First-principles data

MoHfN2 (#51); r2SCAN; conventional cell volume 86.11 Å³; number of formula units Z 2
Tl2MoB2 (#44); PBEsol; conventional cell volume (Z = 2) 164.1 Å³; volume per atom 16.41 Å³
Sn2CaSrO6 (#44); r2SCAN; conventional cell volume 259.5 Å³; number of atoms in the cell 20
C2H3As (Cmc21); vdW-DF2; conventional cell volume 364.4 Å³; number of formula units Z 4; volume per atom 15.18 Å³
GaBaSi (#187); r2SCAN; conventional cell volume 80.19 Å³; number of formula units Z 1
HgSrCs2Cl6 (#225); r2SCAN; conventional cell volume (40 atoms) 1328 Å³
Co3PtSi4 (#146); r2SCAN; conventional cell volume (hexagonal axes) 275.6 Å³; number of formula units Z 3
InScN2 (#160); PBE; conventional cell volume (hexagonal axes) 184.0 Å³; number of atoms in the cell 12; volume per atom 15.33 Å³
SiNH5I2 (#31); r2SCAN+D4; conventional cell volume 362.3 Å³; number of atoms in the cell 18
Ti5Ta3 (#123); r2SCAN+D3(BJ)+SOC; conventional cell volume 136.4 Å³; number of formula units Z 1
TiCrC (P4/nmm); SCAN+rVV10; conventional cell volume (Z = 2) 64.21 Å³; volume per atom 10.70 Å³
YTa2N4 (Pnma); r2SCAN; conventional cell volume (28 atoms) 328.2 Å³; volume per atom 11.72 Å³
TaLaSr2P4 (#12); MACE-MPA-0 (machine-learned potential); conventional cell volume 394.5 Å³; number of formula units Z 2
Ga3AlP4 (#215); PET-MAD-S 1.6 (machine-learned potential); conventional cell volume 162.5 Å³; number of formula units Z 1
Cs2Na2OAt2 (I4/mmm); PBEsol; conventional cell volume 502.8 Å³; number of formula units Z 2
PtCuAl4 (I422); PBEsol; conventional cell volume 182.9 Å³; number of formula units Z 2
cubic Rb2TeBr6; r2SCAN; conventional cell volume 1281 Å³; number of formula units Z 4
Cs2Te (#62); r2SCAN+rVV10; conventional cell volume (Z = 4) 583.0 Å³
Ta3PoI7 (#156); r2SCAN+rVV10; conventional cell volume 358.9 Å³; number of atoms in the cell 11
AuBaP (#194); PET-OMAD-S (machine-learned potential); conventional cell volume 149.4 Å³; number of atoms in the cell 6
TiBa3O5 (#140); PBE; conventional cell volume 649.4 Å³; number of atoms in the cell 36
Mn3BiF12 (#148); PBE; conventional cell volume (hexagonal axes) 792.5 Å³; number of atoms in the cell 48
InAl3AsSb3 (P3m1); r2SCAN+SOC; conventional cell volume 232.7 Å³; number of formula units Z 1
Ni2Pt5Ho4Si2 (#55); PBE; conventional cell volume (Z = 2) 460.5 Å³
CdCl2 (#166); PBE+D3(BJ); conventional cell volume (hexagonal axes) 225.1 Å³; number of atoms in the cell 9; volume per atom 25.01 Å³
ZrNb2N3 (P-3m1); PET-MAD-S 1.6 (machine-learned potential); conventional cell volume 67.73 Å³; number of formula units Z 1
PbTa2O6 (Cmm2); r2SCAN; conventional cell volume (Z = 4) 501.5 Å³
NiSrO3 (#62); r2SCAN; conventional cell volume 217.3 Å³; number of formula units Z 4
Cu5Se4O12Cl2 (#14); r2SCAN+U; conventional cell volume (46 atoms) 688.6 Å³
Zr3Hf2N4 (#164); r2SCAN; conventional cell volume 119.1 Å³; number of atoms in the cell 9; volume per atom 13.24 Å³
TiHfN2 (#59); PET-OMAD-S (machine-learned potential); conventional cell volume 83.35 Å³; number of atoms in the cell 8
Cu5S2Se2Te (R3m); RPBE; conventional cell volume (hexagonal axes) 657.0 Å³; number of atoms in the cell 30; volume per atom 21.90 Å³